HSE06 gives a neutral Fe-on-Al antisite in Fe2PdAl2B2 [Cmmm] (35-atom cell) an average DOS within approximately ±0.4 eV of the Fermi level of 0.190 states/eV per atom, a degree of spin polarisation around EF of 2.73 %, a M_tot per cell of 21.99 μ_B and a maximum site-projected spin moment of 3.121 μ_B.